Calculated properties

Formula & Symmetry & Method & Remark & Total spin moment per formula unit [μB] \\
\hline
Ag$_{2}$Fe$_{2}$SeTe$_{3}$ & C2 & HSE06 & not the ground state & 8.60 \\
Gd$_{2}$FeCrO$_{6}$ double perovskite & - & r²SCAN+U & the magnetic order is undecided & 16.0 \\
LiTiTe2 & P-3m1 & r2SCAN & - & 1.0 \\
Ti$_{5}$VPt$_{2}$ & P$\bar{4}$m2 & r2SCAN & - & 0.00 \\